Simulation summary

At the HLE17 level, Sr3Cr2O8 (R-3m, #166) shows a degree of spin polarisation around EF of 100 % and a largest on-site spin moment of 1.146 μB.
At the HSE06+SOC level, n-type conduction in BaAs2F8 (C2/m, #12) shows a thermoelectric power at 600 K and a carrier density of 1e+18 cm⁻³ of -710 uV/K, a thermoelectric power at 600 K and a carrier density of 1e+19 cm⁻³ of -511 uV/K, a thermoelectric power at 600 K and a carrier density of 1e+20 cm⁻³ of -314 uV/K and a thermoelectric power at 600 K and a carrier density of 1e+21 cm⁻³ of -127 uV/K.
At the r²SCAN level, La12Co6Ge (Im-3, #204) shows a μ_0M_s of 0.013 T and a spin polarization at the Fermi level of -3 %.
At the PBEsol level, a (11-20)-oriented KScSeTe surface (R3m, #160) (8.2-Å-thick slab) shows a surface EA of 3.05 eV.